{"formula": "MgNpRbTe3", "sg": "Cmcm", "xc": "r2SCAN+rVV10", "cell volume [Å³]": 880.1, "number of formula units Z": 4}
{"formula": "Ba2Cu3P4", "sg": "Ibam", "xc": "r2SCAN", "unit cell volume (Z = 4) [Å³]": 715.0}